{"compound": "calcium metagermanate perovskite", "space_group": "Pnma", "measured": "density 5.17 g/cm³ (perovskite)", "method": "DFT (r2SCAN)", "mass per unit volume [g cm⁻³]": 5.15, "energy relative to competing phases [meV atom⁻¹]": 65, "cohesive energy of the solid [eV per atom]": 5.37}
{"compound": "ZB gallium arsenide", "system": "interstitial manganese (Mn_i), under the most favorable growth conditions for the defect", "method": "r2SCAN with HSE06 band edges", "remark": "further charges may be stable", "defect formation energy at the valence band maximum (q = +1) [eV]": 1.61}